DFT results

[PBEsol] SnSiO₄ in I4₁md: unit-cell volume = 240.8 Å³, number of formula units Z = 4, volume per atom = 10.03 Å³
[r2SCAN+rVV10] Cu₃CdSn₂O₆ in P4mm: unit-cell volume = 152.5 Å³, number of formula units Z = 1, volume per atom = 12.71 Å³